crystal	symmetry	method	remark	lattice thermal conductivity anisotropy κ_max/κ_min at 300 K (r2SCAN+U, BTE)	κ_lat along the lowest-conductivity axis (T = 300 K, BTE, r²SCAN+U) [W/(m K)]	κl,avg at T = 300 K from r²SCAN+U [W/(m K)]
Cu2CoO4	Fd-3m, no. 227	Boltzmann equation in r²SCAN+U	without scattering by electrons or spins	1.00	40.15	40.15
Ni2Te3O8	C2/c, no. 15	Boltzmann equation in r²SCAN+U	without scattering by spins	1.28	3.34	3.70
SrMnO2I	Cmcm	Boltzmann equation in r²SCAN+U	without scattering by spins	6.61	1.19	4.05